DFT results

r2SCAN+rVV10 run on CaCo3Cu2As3 (Cmcm) finished: net moment per formula unit = 0.00 μB
GGA-PBE run on FeCl2 (P42/mnm) (remark: not the ground state) finished: net magnetic moment = 4.00 μB/formula unit
GGA-PBE run on BaSrHf2O6 (I-42m) finished: total magnetic moment = 0.00 μB per formula unit
r2SCAN meta-GGA run on CaCuO2 (Cmmm) finished: magnetic moment = 0.00 μB per formula unit
r2SCAN+U run on BiCoAsO6 (P1) (remark: the magnetic order is undecided) finished: total magnetic moment per formula unit = 1.00 μB
r2SCAN meta-GGA run on Zr2Pd3Cd (P4mm) finished: net magnetic moment = 0.00 μB/formula unit
GGA-PBEsol run on Fe2CoNi3 (P2/m) (remark: another spin order may be lower) finished: magnetic moment = 8.83 μB/formula unit
LDA (VWN) run on MgMnCuPt (F-43m) (remark: not the ground state) finished: total spin moment = 3.97 μB/formula unit